Calculated properties

compound	space group	method	result
trigonal Ti4SnSe10	No. 164	GFN1-xTB (tight binding)	calculated band gap 0.00 eV
orthorhombic FrRbAs3	No. 69	HSE06	calculated least direct gap 0.95 eV; calculated band gap with spin-orbit coupling 0.85 eV; calculated least direct gap with spin-orbit coupling 0.94 eV
rhombohedral Ca3MgBr8	No. 166	r2SCAN+rVV10	electron density of states mass 0.52 m_e; effective density of conduction states at 300 K 9.4e+18 per cm³; distance to the next conduction band 0.47 eV; hole mass 1.2 m_e; hole density of states mass 1.7 m_e; effective density of valence states at 300 K 5.6e+19 per cm³
monoclinic ZrTi2Rh4As4	No. 6	HSE06	calculated band gap 0.00 eV